InAlCl4 in Pnma, (001) surface, ending in 2 Cl over In, Al and Cl, from the bulk band edges by DFT-HSE06 → surface ionisation energy 7.03 eV
BaTiSi$_{3}$O$_{9}$ (0001) (P$\bar{6}$c2) deposited on C (111) (Fd$\bar{3}$m) by r2SCAN+rVV10 → shortest interatomic distance across the interface 1.38 Å
Rb2MnH5 in P4/mmm by DFT-r2SCAN → energy above the convex hull 16 meV atom⁻¹, atomisation energy per atom 2.25 eV per atom, density ρ 2.62 g/cm³
Zr$_{6}$MnIn$_{2}$ in No. 189 by DFT-r2SCAN → C$_{11}$ 143 GPa, C$_{12}$ 62.8 GPa, C$_{13}$ 65.2 GPa, C$_{33}$ 124 GPa, C$_{44}$ 50.7 GPa